- Ac2Au2In (space group P4/mbm, no. 127): DFT-r2SCAN cell volume (10 atoms) 292.6 Å³
- In4N3F3 (space group C2): SevenNet-0 (machine-learned potential) cell volume (Z = 2) 289.6 Å³, volume per atom 14.48 Å³
- YPd3Bi3 (space group Pmm2, no. 25): r²SCAN+rVV10 cell volume 159.4 Å³, number of formula units Z 1, volume per atom 22.77 Å³
- CoMnO3 (space group R-3, no. 148): r²SCAN+rVV10 cell volume (hexagonal axes) 281.4 Å³, number of atoms in the cell 30
- Y3ScO6 (space group R-3, no. 148): DFT-r2SCAN cell volume (hexagonal axes) 848.4 Å³, number of formula units Z 6, volume per atom 14.14 Å³
- NaHgPS4 (space group I-4, no. 82): r²SCAN+rVV10 cell volume 366.2 Å³, number of atoms in the cell 14, volume per atom 26.16 Å³
- TiCu3Zn4 (space group P4/mmm, no. 123): DFT-HSE06 cell volume 109.9 Å³, number of atoms in the cell 8, volume per atom 13.74 Å³
- SbAu3 (space group Pmmn, no. 59): DFT-PBEsol cell volume (8 atoms) 155.0 Å³, volume per atom 19.37 Å³
- CaFeAlTe4 (space group P3m1, no. 156): DFT-PBE cell volume 238.6 Å³, number of atoms in the cell 7
- Sc2SiGeO7 (space group Cm): MACE-MPA-0+D3(BJ) (machine-learned potential) cell volume 266.8 Å³, number of formula units Z 2
- LiCuSe (space group Pnma, no. 62): DFT-r2SCAN cell volume 187.4 Å³, number of atoms in the cell 12
- Ti12Sn3O28(CO4) (space group C2): r²SCANh cell volume (96 atoms) 991.7 Å³, volume per atom 10.33 Å³
- La2Rh3Hg (space group R-3m, no. 166): DFT-HSE06 cell volume (hexagonal axes) 361.8 Å³, number of formula units Z 3
- potassium tetrafluoridobromate(III) (KBrF4) (space group I4/mcm, no. 140): PBE0 cell volume (24 atoms) 440.2 Å³
- Sc3TlSb2Te2 (space group R-3m, no. 166): DFT-r2SCAN cell volume (hexagonal axes, 24 atoms) 683.3 Å³
- Fr2InBr5 (space group I4mm): r²SCAN+rVV10 cell volume 659.4 Å³, number of atoms in the cell 16, volume per atom 41.21 Å³
- La4Zn3 (space group R-3, no. 148): DFT-r2SCAN cell volume (hexagonal axes) 1148 Å³, number of formula units Z 6
- InGa2Al3N6 (space group P3m1, no. 156): PET-MAD-S 1.6+D3(BJ) (machine-learned potential) cell volume (Z = 1) 137.4 Å³
- La4Zn2Al (space group R-3m, no. 166): DFT-r2SCAN cell volume (hexagonal axes, 21 atoms) 607.6 Å³, volume per atom 28.93 Å³
- Al2ZrS5 (space group P-3m1, no. 164): r²SCAN+rVV10 cell volume (Z = 1) 175.8 Å³, volume per atom 21.98 Å³
- CuGeF6 (space group P-1): DFT-r2SCAN cell volume 93.52 Å³, number of atoms in the cell 8
- SbGaP2 (space group P-4m2, no. 115): revPBE cell volume 106.8 Å³, number of formula units Z 1, volume per atom 26.71 Å³
- Sn2GeSiP4 (space group I-4, no. 82): DFT-r2SCAN cell volume 354.7 Å³, number of formula units Z 2
- tricalcium dinitride (Ca3N2) (space group P-4c2, no. 116): DFT-r2SCAN cell volume (Z = 4) 343.8 Å³
- wurtzite magnesium monosulfide: DFT-r2SCAN cell volume (Z = 2) 90.29 Å³
- rock-salt stannous sulfide (space group Fm-3m, no. 225): CHGNet 0.3.0 (machine-learned potential) cell volume 200.4 Å³, number of atoms in the cell 8, volume per atom 25.06 Å³
- B1 lithium chloride: DFT-r2SCAN cell volume (8 atoms) 133.6 Å³
- LaCaAu2Ga2 (space group C2/m, no. 12): DFT-PBEsol cell volume (Z = 2) 261.0 Å³
- SrGa2 (space group P6/mmm): PET-OMAD-S (machine-learned potential) cell volume 75.05 Å³, number of atoms in the cell 3
- In3Ga4P3Sb4 (space group R3m, no. 160): DFT-PBEsol cell volume (hexagonal axes, Z = 3) 1144 Å³
- high-temperature trivanadium pentoxide: DFT-r2SCAN cell volume 323.2 Å³, number of atoms in the cell 32
- Pb2HfNbO6 (space group P4/mmm, no. 123): MACE-MPA-0 (machine-learned potential) cell volume 141.4 Å³, number of atoms in the cell 10, volume per atom 14.14 Å³